DFT results

monoclinic AcLa3Ru (space group #12) by r²SCAN => energy above the convex hull 0.0 meV atom⁻¹, atomization energy per atom 4.56 eV atom⁻¹, DOS at the Fermi level 1.08 per eV per atom, γ_bare 12.70 mJ/(mol K²), ρ 6.88 g/cc, formation energy per atom including spin-orbit coupling -0.234 eV atom⁻¹
orthorhombic DyPt2Si (space group #62) by r²SCAN (remark: 4f levels left out) => energy above the convex hull 0.0 meV atom⁻¹, DOS at the Fermi level 0.36 per eV per atom, γ_bare 3.40 mJ/(mol K²), ρ 13.89 g/cc, formation energy per atom including spin-orbit coupling -1.233 eV atom⁻¹
hexagonal CaP3Rh6Si (space group #187) by r²SCAN => energy above the convex hull 1 meV atom⁻¹, atomization energy per atom 5.47 eV atom⁻¹, DOS at the Fermi level 0.45 per eV per atom, γ_bare 11.7 mJ/(mol K²), ρ 8.31 g/cc
rhombohedral Co2PdSc4Zn (space group #166) by r²SCAN => energy above the convex hull 47 meV atom⁻¹, atomization energy per atom 4.35 eV atom⁻¹, DOS at the Fermi level 0.51 per eV per atom, γ_bare 9.68 mJ/(mol K²), ρ 5.74 g/cc